When B4Mn (Pnnm) is calculated with hybrid DFT (HSE06), the largest magnitude of the magnetisation integrated over one Mn-centred atomic sphere is 0.90 Bohr magnetons. We ran hybrid DFT (HSE06) on Br8CrNa3Tl3 (C2/m) and found that its largest magnitude of the magnetisation integrated over one Cr-centred atomic sphere is 3.61 Bohr magnetons. We ran hybrid DFT (HSE06) on F12Mg3MnRb4 (Im-3m) and found that its largest magnitude of the magnetisation integrated over one Mn-centred atomic sphere is 4.28 Bohr magnetons. We ran hybrid DFT (HSE06) on HfIrO6Sr2 (Fm-3m) and found that its largest magnitude of the magnetisation integrated over one Ir-centred atomic sphere is 0.51 Bohr magnetons. We ran hybrid DFT (HSE06) on Fe7O24P6 (P-1) and found that its largest magnitude of the magnetisation integrated over one Fe-centred atomic sphere is 4.02 Bohr magnetons and its largest magnitude of the magnetisation integrated over one O-centred atomic sphere is 0.11 Bohr magnetons. We ran hybrid DFT (HSE06) on MoNb3S7Se (R3m) and found that its largest magnitude of the magnetisation integrated over one Nb-centred atomic sphere is 0.51 Bohr magnetons. When Ag2Br6Cs2Mn (R-3m) is calculated with hybrid DFT (HSE06), the largest magnitude of the magnetisation integrated over one Mn-centred atomic sphere is 4.54 Bohr magnetons. We ran hybrid DFT (HSE06) on C2FeK2O6 (C2/m) and found that its largest magnitude of the magnetisation integrated over one Fe-centred atomic sphere is 3.50 Bohr magnetons.